Crystal	Symmetry	System	Functional	Remark	Result
LaHfCo10	Pmmm	-	r²SCAN	-	magnetic moment 1.25 μB/atom
NaNbO₁₂P₃Sc	#161	-	r²SCAN	-	mean Bader charge (Na) 0.91 e; mean Bader charge (Sc) 2.23 e; mean Bader charge (Nb) 3.00 e; mean Bader charge (P) 3.91 e; mean Bader charge (O) -1.49 e
podlesnoite (BaC₂Ca₂F₂O₆)	-	vacant oxygen site, 16h position, fractional coordinates 0.2, 0.16, 0.13	r²SCAN with HSE06 band edges	further charges may be stable	emission width at 300 K (electron capture at charge +1) 1.07 eV
junction between KTaO₃ and YGaₓIn₁₋ₓO₃ (x = 0.5) on YGa₀.₅In₀.₅O₃(001)	-	-	a dielectric-dependent hybrid + SOC	-	hole barrier from the first layer into the second -0.010 eV; calculated first layer's gap 3.853 eV; calculated second layer's gap 5.534 eV
LaCdSi	P63/mmc	-	HSE	-	bulk modulus 71 GPa
TiNb3Ga2C2	P3m1	-	r²SCAN	-	states at the Fermi level per eV per atom of its element (Ti 3d) 0.62; states at the Fermi level per eV per atom of its element (Nb 4d) 0.60; states at the Fermi level per eV per atom of its element (Ga 4s) 0.005; states at the Fermi level per eV per atom of its element (Ga 4p) 0.13; states at the Fermi level per eV per atom of its element (C 2p) 0.052
D022 GeMn₃	-	-	r²SCAN	-	plasma frequency 3.78 eV; rms Fermi velocity 3.84 ×10⁵ m/s; resistivity times mean free path 13.9 ×10⁻¹⁶ Ω m²; lowest plasma frequency 3.66 eV; highest plasma frequency 3.84 eV; resistivity times mean free path along best axis 13.5 ×10⁻¹⁶ Ω m²
Ca3USc2P6	C2/m	-	r²SCAN	-	calculated least direct gap 0.98 eV; calculated band gap with spin-orbit coupling 0.68 eV